TaVS$_5$ (#107) was studied in PET-OMAD-S (machine-learned potential), where its volume of the conventional unit cell equals 430.5 Å³ and its number of atoms in the cell equals 14. Dy$_2$InTe (#123) was studied in r2SCAN, where its unit cell volume equals 108.5 Å³ and its number of formula units Z equals 1. Within PBE+D3(BJ), TiReSe$_4$ (#187) is found to have a unit cell volume (Z = 1) of 121.2 Å³ and a volume per atom of 20.20 Å³. Na$_3$Sr$_3$Sb$_2$Bi (#189) was studied in PBEsol, where its cell volume equals 283.2 Å³ and its number of atoms in the cell equals 9. bismuth(III) oxide (#62) was studied in PBE, where its unit cell volume (20 atoms) equals 344.0 Å³. Within MACE-MPA-0 (machine-learned potential), Fe$_5$Rh$_4$Co (#83) is found to have a unit-cell volume of 133.0 Å³ and a number of formula units Z of 1. Within SevenNet-0 (machine-learned potential), Pb$_2$HfTiO$_6$ (#25) is found to have a unit cell volume of 139.7 Å³, a number of formula units Z of 1 and a volume per atom of 13.97 Å³. Co (Fm-3m) was studied in PBEsol, where its unit-cell volume equals 41.66 Å³ and its number of atoms in the cell equals 4. Within LDA, strontium nitride iodide (#166) is found to have a unit cell volume (hexagonal axes, Z = 3) of 302.7 Å³. Mg$_6$Te$_5$Se (#157) was studied in PBEsol, where its unit-cell volume (12 atoms) equals 384.8 Å³. B1 cerium nitride was studied in LDA, where its cell volume (8 atoms) equals 122.0 Å³. LiCdBi (#63) was studied in rev-vdW-DF2, where its unit-cell volume equals 286.9 Å³ and its number of formula units Z equals 4. Within PET-OMAD-S (machine-learned potential), GeSi$_4$C$_2$ (#160) is found to have a unit cell volume (hexagonal axes) of 599.5 Å³ and a number of formula units Z of 6. Within SCAN, Sn$_5$C (#156) is found to have a cell volume of 171.8 Å³ and a number of formula units Z of 1. Ac$_4$PbBi$_3$ (#221) was studied in r2SCAN+rVV10, where its cell volume equals 322.9 Å³ and its number of formula units Z equals 1. Within LDA, Y$_2$Mo$_4$O$_{15}$ (#14) is found to have a cell volume of 632.5 Å³ and a number of atoms in the cell of 42. RuIrAu$_2$ (#119) was studied in HSE12s, where its unit-cell volume (8 atoms) equals 122.2 Å³. Within r2SCAN+rVV10, Ba$_3$Pd$_2$Sb$_4$ (#12) is found to have a unit-cell volume (18 atoms) of 543.6 Å³. Within r2SCAN, Gd$_3$Sc$_5$O$_{12}$ (#230) is found to have a cell volume V of 2130 Å³ and a number of atoms in the cell of 160. Within r2SCAN+D3(BJ), C$_4$H$_4$Cl$_2$HgN$_2$O (#14) is found to have a unit cell volume of 732.6 Å³ and a number of atoms in the cell of 56. FeNi$_8$ (#139) was studied in r2SCAN, where its conventional cell volume equals 191.2 Å³ and its number of formula units Z equals 2. Within r2SCAN+rVV10, CaBiS2I (C2/m) is found to have a conventional cell volume of 574.6 Å³ and a number of atoms in the cell of 20. Within r2SCAN, Ca$_3$Zn$_2$Si$_2$ (#12) is found to have a volume of the conventional unit cell of 320.2 Å³ and a number of atoms in the cell of 14. Within r2SCAN, Sc$_2$Ti$_2$O$_7$ (#38) is found to have a volume of the conventional unit cell (22 atoms) of 269.1 Å³. Within r2SCAN, CaCo2Ga3 (Cmcm) is found to have a volume of the conventional unit cell (Z = 4) of 393.6 Å³ and a volume per atom of 16.40 Å³. Within LDA, ZnGeO$_2$ (#36) is found to have a conventional cell volume of 179.4 Å³ and a number of atoms in the cell of 16. Within PBE, BaK$_2$S$_2$ (#164) is found to have a conventional cell volume of 167.0 Å³ and a number of formula units Z of 1. Within MACE-MPA-0 (machine-learned potential), Ge$_5$SSe$_2$Te$_2$ (#107) is found to have a unit cell volume of 491.9 Å³ and a number of formula units Z of 2. Within EAM (force field), Fe2Pt3Al (Cmmm) is found to have a cell volume of 324.5 Å³ and a number of formula units Z of 4. Within r2SCAN, AuTa$_3$O$_8$ (#14) is found to have a volume of the conventional unit cell of 609.1 Å³ and a number of atoms in the cell of 48. Within r2SCAN, La$_2$AlPb (#38) is found to have a volume of the conventional unit cell of 254.3 Å³ and a number of atoms in the cell of 8. Within PET-OMat-S (machine-learned potential), Cu$_6$AsPS$_8$ (#6) is found to have a unit cell volume of 288.3 Å³ and a number of formula units Z of 1.